First-principles data

Compound, Symmetry, System, Functional, Conduction-band density of states mass from G₀W₀ [m_e]
Ga2GeSe, I-42d, -, "G₀W₀@r2SCAN, with spin-orbit coupling where it matters, at 300 K", 0.06
InZnMg3AsSe4, R3m, "start: r²SCAN, carriers: electrons", "G₀W₀@r2SCAN, with spin-orbit coupling where it matters, at 300 K", 0.14